- Pnma ZrPtGe(100) on P-4m2 Ga2AsP(001) [zincblende (100)]: r2SCAN+rVV10 (remark: this method failed a lab check: work of separation) work of separation 3.42 J/m²